Simulation summary

r2SCAN run on 3R-calcium disilicide (CaSi2) finished: specific heat (300 K) = 0.693 kJ/(kg K), electronic contribution to the heat capacity = 0.3 J/(mol K)